Calculated properties

[PET-OMAD-S (machine-learned potential)] YScSb2 in R-3m: lowest zone-center optical phonon frequency (negative if imaginary) = 122.5 1/cm, mean linear expansion coefficient α at 300 K = 11.62 ppm/°C, linear thermal expansion coefficient perpendicular to the c axis at 300 K = 14.64 ppm/°C, linear thermal expansion coefficient parallel to the c axis at 300 K = 5.590 ppm/°C, Grüneisen coefficient at a temperature of 300 K = 1.517, isobaric heat capacity C_p at T = 300 K = 97.32 J/(mol K)
[DFT-r2SCAN] ErCr6Ge6 in Amm2: E_hull = 6 meV per atom, density of states at the Fermi level = 0.31 per eV per atom, bare Sommerfeld coefficient = 9.5 mJ/(mol K²), ρ = 7.47 g/cm^3, net magnetic moment excluding 4f moments = 0.00 μB per formula unit
[r2SCAN+rVV10, harmonic, at constant volume] Nb2PSe2 in P63/mmc: harmonic heat capacity at 298 K by r2SCAN = 113.5 J/(mol K)
[DFT-r2SCAN] PdPtCuSn in F-43m: E_hull = 54 meV per atom, crystal binding energy relative to isolated atoms = 4.60 eV/atom, density of states at the Fermi level = 0.37 per eV per atom, bare Sommerfeld coefficient = 3.52 mJ/(mol K²), ρ = 12.95 g/cm^3, formation energy per atom including spin-orbit coupling = -0.345 eV/atom
[DFT-r2SCAN] strontium thioaluminate (SrAl2S4) in I422: lowest zone-center optical phonon frequency (negative if imaginary) = 63.02 1/cm, mean linear expansion coefficient α at 300 K = 14.09 ppm/°C, linear thermal expansion coefficient perpendicular to the c axis at 300 K = 18.22 ppm/°C, linear thermal expansion coefficient parallel to the c axis at 300 K = 5.822 ppm/°C, Grüneisen coefficient at a temperature of 300 K = 1.067, isobaric heat capacity C_p at T = 300 K = 152.81 J/(mol K)
[PBEsol+DMFT] ScNi2Al in Fm-3m: Sommerfeld parameter γ = 6.396 mJ/(mol K²)
[r2SCAN, harmonic, at constant volume] vanadium antimonide (VSb) in Cmcm: harmonic heat capacity at 298 K by r2SCAN = 47.0 J/(mol K)
[DFT-r2SCAN] ScMn4P2 in P42/mnm: E_hull = 40 meV per atom, crystal binding energy relative to isolated atoms = 4.09 eV/atom, density of states at the Fermi level = 0.52 per eV per atom, bare Sommerfeld coefficient = 8.54 mJ/(mol K²), ρ = 5.73 g/cm^3
[DFT-r2SCAN] Bi2ZnRhO6 in R3: E_hull = 69 meV per atom, crystal binding energy relative to isolated atoms = 4.05 eV/atom, density of states at the Fermi level = 0.23 per eV per atom, bare Sommerfeld coefficient = 5.5 mJ/(mol K²), ρ = 9.00 g/cm^3, formation energy per atom including spin-orbit coupling = -1.107 eV/atom
[a learned potential, quasi-harmonic to first order, at constant pressure, on a structure that the potential relaxed and DFT didn't] PmPd7As2 in Fm-3m: heat capacity at constant pressure at 300 K by a learned potential = 249 J/(mol K)
[PBEsol+DMFT] AgNi2VS4 in P-42m, +2.4% axial strain in the [110] direction: Sommerfeld parameter γ = 60.352 mJ/(mol K²)
[r2SCAN+U+rVV10] Cs3AgMn2Cl9 in P-3m1: E_hull = 4 meV per atom, density of states at the Fermi level = 0.13 per eV per atom, bare Sommerfeld coefficient = 4.5 mJ/(mol K²), ρ = 3.94 g/cm^3
[r2SCAN+rVV10] LaY2ScAs4 in P2/m: E_hull = 62 meV per atom, crystal binding energy relative to isolated atoms = 5.39 eV/atom, density of states at the Fermi level = 0.08 per eV per atom, bare Sommerfeld coefficient = 1.52 mJ/(mol K²), ρ = 5.55 g/cm^3
[r2SCAN+U] GaCrSbO6 in P42nm: vibrational entropy at 50 K = 4.5 J/(mol K), vibrational entropy at 100 K = 25.2 J/(mol K), vibrational entropy at 200 K = 83.7 J/(mol K), vibrational entropy at 298 K = 140.4 J/(mol K), vibrational entropy at 600 K = 270.0 J/(mol K), vibrational entropy at 1000 K = 378.0 J/(mol K)
[harmonic phonons in HSE06 (as a correction to r2SCAN's, with PBEsol+U's Born charges)] Na4Mn5O12 in C2/c: vibrational entropy at 298 K (HSE06) = 328 J/(mol K), heat capacity at 298 K in the harmonic approximation (HSE06) = 380 J/(mol K), high-to-low edge ratio of the lowest-lying vibrational band gap with the HSE06 hybrid functional (1 for a gapless spectrum) = 1, HSE06 highest zone-center phonon frequency without the non-analytical correction = 735 1/cm, HSE06 most negative phonon frequency (0 if no imaginary modes) = 0 1/cm, HSE06 frequency of the softest zone-centre optic mode (negative when imaginary) = 88 1/cm
[r2SCAN+U] CaBi2MnO6 in R3: vibrational entropy at 50 K = 26 J/(mol K), vibrational entropy at 100 K = 72 J/(mol K), vibrational entropy at 200 K = 161 J/(mol K), vibrational entropy at 298 K = 235 J/(mol K), vibrational entropy at 600 K = 390 J/(mol K), vibrational entropy at 1000 K = 513 J/(mol K)